PBEsol, Reuss's bound at 300 K run on HfIrAl (Pnma) finished: Reuss bulk modulus at 300 K by PBEsol = 171 GPa
PBEsol, Reuss's bound at 300 K run on Li3DySb2 (P-3m1) finished: Reuss bulk modulus at 300 K by PBEsol = 44 GPa
PBEsol, Reuss's bound at 300 K run on BaAu4Cd2 (I4/mmm) finished: Reuss bulk modulus at 300 K by PBEsol = 78.5 GPa
PBEsol, Reuss's bound at 300 K run on Ho2AlGe2 (Immm) finished: Reuss bulk modulus at 300 K by PBEsol = 84.6 GPa